Simulation summary

formula; symmetry; system; functional; remark; result
scheelite-type yttrium vanadate; I41/a; Vac_V; r²SCAN with HSE06 band edges; -; "number of unpaired electrons in the +2 charge state 1; number of unpaired electrons in the +1 charge state 0.00; number of unpaired electrons in the 0 charge state 1; number of unpaired electrons in the -1 charge state 0.00; number of unpaired electrons in the -2 charge state 1"
Sr2PO3N; Pnma; V_O, site 8d at 0.23 0.53 0.33; r²SCAN with HSE06 band edges; further charges may be stable; "number of unpaired electrons in the +2 charge state 0.00; number of unpaired electrons in the +1 charge state 1; number of unpaired electrons in the 0 charge state 0.00; number of unpaired electrons in the -2 charge state 0.00"
potassium triniobate; Cmcm; Cl_O, site 8f at 0 0.43 0.56; r²SCAN with HSE06 band edges; further charges may be stable; "number of unpaired electrons in the +1 charge state 0.00; number of unpaired electrons in the 0 charge state 1"
Sr6SnO8; Fm-3m; Sn_i; r²SCAN with HSE06 band edges; further charges may be stable; "number of unpaired electrons in the +4 charge state 0.00; number of unpaired electrons in the +3 charge state 1; number of unpaired electrons in the +2 charge state 0.00; number of unpaired electrons in the 0 charge state 0.00"
rhombohedral beta-cuprous thiocyanate; -; As_S; r²SCAN with HSE06 band edges; -; "number of unpaired electrons in the 0 charge state 1; number of unpaired electrons in the -1 charge state 0.00"
HgCd2S3; Cc; S_Hg; r²SCAN+rVV10 with HSE06 band edges; further charges may be stable; "number of unpaired electrons in the +2 charge state 0.00; number of unpaired electrons in the +1 charge state 1; number of unpaired electrons in the 0 charge state 0.00"
La4Al2O9; P21/c; La_Al, site 4e at 0.15 0.19 0.62; r²SCAN with HSE06 band edges; -; "number of unpaired electrons in the +2 charge state 0.00; number of unpaired electrons in the +1 charge state 1; number of unpaired electrons in the 0 charge state 0.00; number of unpaired electrons in the -1 charge state 1; number of unpaired electrons in the -2 charge state 2"
zinc aluminum telluride; I-4; Te_Al, site 2b at 0 0 0.5; r²SCAN+rVV10 with HSE06 band edges; further charges may be stable; "number of unpaired electrons in the +1 charge state 0.00; number of unpaired electrons in the 0 charge state 1; number of unpaired electrons in the -1 charge state 0.00; number of unpaired electrons in the -3 charge state 0.00"
tetragonal YSF; -; manganese incorporated on the yttrium sublattice; r²SCAN with HSE06 band edges; -; number of unpaired electrons in the +5 charge state 3
ordered Mg0.5Zn0.5Se; Pna21; Se_i; r²SCAN+rVV10 with HSE06 band edges; -; "number of unpaired electrons in the +2 charge state 0.00; number of unpaired electrons in the +1 charge state 1; number of unpaired electrons in the 0 charge state 0.00; number of unpaired electrons in the -2 charge state 0.00"
AgZn3GaS5; P1; V_Ga, site 1a at 0.01 0.19 0.6; r²SCAN with HSE06 band edges; further charges may be stable; "number of unpaired electrons in the +2 charge state 1; number of unpaired electrons in the +1 charge state 0.00; number of unpaired electrons in the -1 charge state 0.00; number of unpaired electrons in the -2 charge state 1; number of unpaired electrons in the -3 charge state 0.00"
MgAl2SiN4; I-42m; Li_Mg; r²SCAN with HSE06 band edges; further charges may be stable; "number of unpaired electrons in the 0 charge state 1; number of unpaired electrons in the -1 charge state 0.00"
dialuminum triselenide; Cc; Mn_Al, site 4a at 0.03 0.25 0.5; r²SCAN+rVV10 with HSE06 band edges; -; "number of unpaired electrons in the 0 charge state 4; number of unpaired electrons in the -1 charge state 5"
W2O3(PO4)2; Pnma; Nb_W, site 4c at 0.2 0.25 0.6; r²SCAN with HSE06 band edges; -; "number of unpaired electrons in the +2 charge state 1; number of unpaired electrons in the +1 charge state 0.00; number of unpaired electrons in the 0 charge state 1; number of unpaired electrons in the -1 charge state 0.00"
H-type lanthanum pyrosilicate; -; Zr_La, site 2i at 0.24 0.72 0.35; r²SCAN with HSE06 band edges; further charges may be stable; "number of unpaired electrons in the +1 charge state 0.00; number of unpaired electrons in the 0 charge state 1; number of unpaired electrons in the -2 charge state 1"
HP2-silicon(IV) sulfide; -; B_Si, site 4e at 0.06 0.14 0.34; r²SCAN with HSE06 band edges; further charges may be stable; "number of unpaired electrons in the 0 charge state 1; number of unpaired electrons in the -1 charge state 0.00"
La3YO6; R-3; Zr on Y's site, site 3a at 0 0 0; r²SCAN with HSE06 band edges; further charges may be stable; "number of unpaired electrons in the +1 charge state 0.00; number of unpaired electrons in the 0 charge state 1"
ordered Mg0.25Zn0.75S; I-42m; S_Zn, site 4d at 0 0.5 0.25; r²SCAN with HSE06 band edges; further charges may be stable; "number of unpaired electrons in the +2 charge state 0.00; number of unpaired electrons in the +1 charge state 1; number of unpaired electrons in the 0 charge state 0.00; number of unpaired electrons in the -1 charge state 1; number of unpaired electrons in the -2 charge state 0.00"
Na4CdU3N8; R-3m; Ni_U; r²SCAN with HSE06 band edges; -; "number of unpaired electrons in the +3 charge state 3; number of unpaired electrons in the -1 charge state 1; number of unpaired electrons in the -4 charge state 2"
titanium orthosilicate; F-43m; Al_Si; r²SCAN with HSE06 band edges; further charges may be stable; "number of unpaired electrons in the 0 charge state 1; number of unpaired electrons in the -1 charge state 0.00"
NaCa2IO6; P21/c; F on O's site, site 4e at 0.26 0.73 0.43; r²SCAN with HSE06 band edges; -; "number of unpaired electrons in the +1 charge state 0.00; number of unpaired electrons in the 0 charge state 1; number of unpaired electrons in the -1 charge state 0.00"
CuInSeS; Cc; Cu_In; r²SCAN with HSE06 band edges; -; "number of unpaired electrons in the -1 charge state 1; number of unpaired electrons in the -2 charge state 0.00"
Li2(OH)I; Pnma; interstitial Li; r²SCAN with HSE06 band edges; further charges may be stable; "number of unpaired electrons in the +1 charge state 0.00; number of unpaired electrons in the 0 charge state 1"
diamond-cubic Ge; Fd-3m; Br on Ge's site; r²SCAN with HSE06 band edges; further charges may be stable; "number of unpaired electrons in the +2 charge state 1; number of unpaired electrons in the +1 charge state 0.00; number of unpaired electrons in the 0 charge state 1; number of unpaired electrons in the -1 charge state 0.00"